{"formula": "trigonal TaMoSe2Te2", "sg": "P3m1, No. 156", "case": "-1.6% equibiaxial strain in (0001)", "xc": "r2SCAN+rVV10", "lowest Γ-point phonon frequency excluding acoustic modes (imaginary reported as negative) [cm^-1]": 20.65}
{"formula": "zinc-blende beryllium selenide", "sg": "F-43m, No. 216", "xc": "LDA", "volume [Å³/atom]": 16}
{"formula": "Sn2SeS", "sg": "Pm", "xc": "HSE06", "computed energy gap [eV]": 0.6}
{"formula": "monoclinic EuCr(PO4)2", "sg": "C2/c, No. 15", "xc": "r2SCAN+U", "net magnetization [μ_B/atom]": 0.8}
{"formula": "tetragonal ordered Zr2Ga0.5Al0.5", "sg": "P4/mcc, No. 124", "xc": "r²SCAN", "partial DOS of Zr 4d states at E_F per eV and Zr atom": 0.98, "partial DOS of Ga 4s states at E_F per eV and Ga atom": 0.021, "partial DOS of Ga 4p states at E_F per eV and Ga atom": 0.32, "partial DOS of Al 3p states at E_F per eV and Al atom": 0.39}
{"formula": "orthorhombic Sr2ZnP2", "sg": "Cmc21, No. 36", "case": "native P interstitial, optimal growth conditions for forming the defect", "xc": "r2SCAN+rVV10 with HSE06 band edges", "remark": "further charges may be stable", "defect formation energy at mid-gap [eV]": 1.30}
{"formula": "monoclinic Cu3Sc2AlO6", "sg": "C2/m, No. 12", "xc": "PBEsol", "volume [Å³/atom]": 12}
{"formula": "orthorhombic Sb2Se3", "sg": "Pnma", "case": "In on Sb's site, site 4c at 0.36 0.25 0.96, in the growth that favours it most", "xc": "r2SCAN+rVV10 with HSE06 band edges", "remark": "further charges may be stable", "defect formation energy at mid-gap [eV]": 0.49}
{"formula": "trigonal RbBaBiBr6", "sg": "P-31c, No. 163", "xc": "r2SCAN+rVV10", "formation energy relative to the convex hull [meV atom⁻¹]": 68, "atomisation energy per atom [eV atom⁻¹]": 3.23, "theoretical density [g/cm^3]": 4.09, "DFT+SOC formation energy [eV atom⁻¹]": -1.571}
{"formula": "Y3RuSb6", "sg": "P21/c", "xc": "r2SCAN+rVV10", "net magnetization [μ_B/atom]": 0.0}
{"formula": "UCuSn", "sg": "P63/mmc", "case": "+2% biaxial strain in the (0001) plane", "xc": "AM05", "net magnetization [μ_B/atom]": 0.8}
{"formula": "cubic SrAuAl", "sg": "P213, No. 198", "xc": "r²SCAN", "Drude plasma energy [eV]": 2.6, "rms Fermi velocity √⟨v_F²⟩ [×10⁶ m/s]": 0.55, "sum of the spin-up and spin-down DOS at the Fermi energy [per eV per atom]": 0.22, "λ": 0.18, "λ_tr": 0.18, "median phonon energy weighted by α_tr²F(ω)/ω [meV]": 10}
{"formula": "ζ-Fe2N-type W2C (111)/cubic TiC (100) interface", "xc": "r2SCAN+rVV10", "W_sep [J/m²]": 3.85, "smallest cross-interface atomic separation [angstrom]": 1.98, "work function of W2C minus that of TiC [eV]": -0.12}
{"formula": "half-Heusler ScPdBi", "xc": "r²SCAN", "isotropic aggregate V_P [km s⁻¹]": 4.142, "shear sound speed (polycrystalline) [km s⁻¹]": 2.156, "Θ_D (elastic) [K]": 253.8}
{"formula": "MnCoAl12", "sg": "Amm2", "case": "(011) surface, ending in Al over 2 Al, 2 Al, Al and Co", "xc": "r²SCAN", "work function [eV]": 4.4}
{"formula": "monoclinic TiTeSe", "sg": "C2/m, No. 12", "xc": "r2SCAN+rVV10", "maximum ρλ over the transport axes [×10⁻¹⁶ Ω m²]": 232}